r2SCAN+rVV10 run on monoclinic C24H22Mn3N28 [C2] finished: formation energy relative to the convex hull = 297 meV per atom, cohesive energy = 4.87 eV per atom, volumetric mass density = 1.68 g cm⁻³
DFT (r2SCAN) run on CsZn4As2P [P4/mmm] finished: formation energy relative to the convex hull = 0.0 meV per atom, cohesive energy = 2.38 eV per atom, volumetric mass density = 5.29 g cm⁻³
DFT (r2SCAN) run on trigonal CdAlIO6 [P-31c] finished: formation energy relative to the convex hull = 0.0 meV per atom, cohesive energy = 3.98 eV per atom, volumetric mass density = 5.70 g cm⁻³, SOC-corrected formation energy = -1.418 eV per atom
r2SCAN+U run on CaMnFeF6 [P42nm] finished: formation energy relative to the convex hull = 36 meV per atom, volumetric mass density = 3.57 g cm⁻³
DFT (r2SCAN) run on monoclinic ZrV2Se4 [Cm] finished: formation energy relative to the convex hull = 0.0 meV per atom, cohesive energy = 4.87 eV per atom, volumetric mass density = 5.71 g cm⁻³
r2SCAN+U+rVV10 run on monoclinic Cs2MnI4 [P2_1/m] finished: formation energy relative to the convex hull = 5 meV per atom, volumetric mass density = 4.23 g cm⁻³, SOC-corrected formation energy = -1.393 eV per atom
r2SCAN+rVV10 run on orthorhombic KAgZnSe2 [Cmme] finished: formation energy relative to the convex hull = 43 meV per atom, cohesive energy = 3.03 eV per atom, volumetric mass density = 4.72 g cm⁻³
r2SCAN+rVV10 run on monoclinic Rb3YNp2S6 [C2/m] finished: formation energy relative to the convex hull = 0.0 meV per atom, cohesive energy = 4.94 eV per atom, volumetric mass density = 4.99 g cm⁻³, SOC-corrected formation energy = -1.948 eV per atom
r2SCAN+rVV10 run on tetragonal SrCdGeCl6 [P4_2nm] finished: formation energy relative to the convex hull = 78 meV per atom, cohesive energy = 3.39 eV per atom, volumetric mass density = 3.22 g cm⁻³
r2SCAN+rVV10 run on tetragonal Rb2K5O2I3 [I4/mmm] finished: formation energy relative to the convex hull = 0.0 meV per atom, cohesive energy = 2.85 eV per atom, volumetric mass density = 3.27 g cm⁻³, SOC-corrected formation energy = -1.485 eV per atom
r2SCAN+rVV10 run on monoclinic Rb2Pb2USe6 [C2/m] finished: formation energy relative to the convex hull = 50 meV per atom, cohesive energy = 3.83 eV per atom, volumetric mass density = 5.75 g cm⁻³, SOC-corrected formation energy = -1.072 eV per atom
r2SCAN+rVV10 run on monoclinic C3H4KN3O4 [C2/m] finished: formation energy relative to the convex hull = 1 meV per atom, cohesive energy = 4.88 eV per atom, volumetric mass density = 2.04 g cm⁻³
DFT (r2SCAN) run on orthorhombic sodium ozonide [Imm2] finished: formation energy relative to the convex hull = 31 meV per atom, cohesive energy = 3.02 eV per atom, volumetric mass density = 2.28 g cm⁻³
r2SCAN+rVV10 run on orthorhombic Cd3SeS2 [Fdd2] finished: formation energy relative to the convex hull = 5 meV per atom, cohesive energy = 2.90 eV per atom, volumetric mass density = 5.09 g cm⁻³
r2SCAN+rVV10 run on triclinic C4H5O3F3 [P-1] finished: formation energy relative to the convex hull = 188 meV per atom, cohesive energy = 4.58 eV per atom, volumetric mass density = 1.87 g cm⁻³
r2SCAN+U run on triclinic La3CrTi3O12 [P1] finished: formation energy relative to the convex hull = 38 meV per atom, volumetric mass density = 5.71 g cm⁻³
DFT (r2SCAN) run on Li4O(CO3) [Cm] finished: formation energy relative to the convex hull = 74 meV per atom, cohesive energy = 4.75 eV per atom, volumetric mass density = 1.94 g cm⁻³
r2SCAN+rVV10 run on rhombohedral Tl3Tm3US8 [R-3m] (remark: 4f levels left out) finished: formation energy relative to the convex hull = 25 meV per atom, volumetric mass density = 6.68 g cm⁻³, total magnetic moment without the 4f contribution = 0.00 μB per formula unit
DFT (r2SCAN) run on RbSb2(PO4)(SO4)2 [P-1] finished: formation energy relative to the convex hull = 0.0 meV per atom, cohesive energy = 4.49 eV per atom, volumetric mass density = 3.86 g cm⁻³, SOC-corrected formation energy = -1.753 eV per atom
r2SCAN+rVV10 run on (NO)(BrOF4) [Pnma] finished: formation energy relative to the convex hull = 89 meV per atom, cohesive energy = 2.61 eV per atom, volumetric mass density = 3.04 g cm⁻³
r2SCAN+rVV10 run on Cs2MnAlS4 [Fddd] finished: formation energy relative to the convex hull = 58 meV per atom, cohesive energy = 3.97 eV per atom, volumetric mass density = 3.32 g cm⁻³
r2SCAN+rVV10 run on monoclinic Na4GaBr5 [C2/m] finished: formation energy relative to the convex hull = 50 meV per atom, cohesive energy = 3.02 eV per atom, volumetric mass density = 3.50 g cm⁻³
DFT (r2SCAN) run on tetragonal NaBCl4 [I-42m] finished: formation energy relative to the convex hull = 13 meV per atom, cohesive energy = 3.51 eV per atom, volumetric mass density = 2.08 g cm⁻³
r2SCAN+rVV10 run on triclinic C15H12F2N4O [P-1] finished: formation energy relative to the convex hull = 326 meV per atom, cohesive energy = 5.07 eV per atom, volumetric mass density = 1.55 g cm⁻³
r2SCAN+U run on rhombohedral Li2MnGe3O8 [R-3m] finished: formation energy relative to the convex hull = 38 meV per atom, volumetric mass density = 4.74 g cm⁻³
r2SCAN+rVV10 run on trigonal Cs2YScSe4 [P-3m1] finished: formation energy relative to the convex hull = 8 meV per atom, cohesive energy = 4.56 eV per atom, volumetric mass density = 4.90 g cm⁻³
r2SCAN+U run on ZnCoTeO6 [P-31c] finished: formation energy relative to the convex hull = 60 meV per atom, volumetric mass density = 6.11 g cm⁻³, SOC-corrected formation energy = -1.187 eV per atom
r2SCAN+rVV10 run on triclinic C26H28N6 [P-1] finished: formation energy relative to the convex hull = 194 meV per atom, cohesive energy = 4.92 eV per atom, volumetric mass density = 1.27 g cm⁻³
r2SCAN+rVV10 run on monoclinic NaZn2GaBr6 [C2/c] finished: formation energy relative to the convex hull = 71 meV per atom, cohesive energy = 2.67 eV per atom, volumetric mass density = 3.90 g cm⁻³
r2SCAN+U run on monoclinic Na2MnCr2O6 [C2/m] finished: formation energy relative to the convex hull = 0.0 meV per atom, volumetric mass density = 4.18 g cm⁻³
r2SCAN+U run on monoclinic Gd2NiPtO6 [P2_1/c] finished: formation energy relative to the convex hull = 5 meV per atom, volumetric mass density = 9.41 g cm⁻³, SOC-corrected formation energy = -2.451 eV per atom
r2SCAN+rVV10 run on SCl2 [P212121] finished: formation energy relative to the convex hull = 61 meV per atom, cohesive energy = 2.15 eV per atom, volumetric mass density = 2.26 g cm⁻³